Computed values

- orthorhombic Ba₄IrO₈Ti (space group #65): r2SCAN (on a learned potential's structures, which DFT didn't relax again where its forces were small, with any size correction from that potential's own relaxations) (remark: here with no correction for the supercell's size) O vacancy migration barrier along the lowest-energy path 1.36 eV